| crystal | symmetry | system | method | distance from fluorine to the furthest atom in its first coordination sphere [Å] | volumetric strain [%] |
|---|---|---|---|---|---|
| iodine trifluoride | Cmc21, #36 | at 4 GPa | rVV10 | 2.487 | -12.33 |